Simulation summary

* Ag3ScIn2Te6 (C2): SevenNet-0 (machine-learned potential) lowest optical phonon at the zone centre (negative if imaginary) 30.04 cm⁻¹
* La2NiIrZn4 (Amm2): DFT (r2SCAN) electrons per atom (filled shells, La 5d) 2.7, band centre from the Fermi level (filled shells, La 5d) -2.53 eV, electrons per atom (filled shells, La 4f) 0.2, band centre from the Fermi level (filled shells, La 4f) -1.60 eV, electrons per atom (filled shells, Ni 3d) 9.0, band centre from the Fermi level (filled shells, Ni 3d) -1.79 eV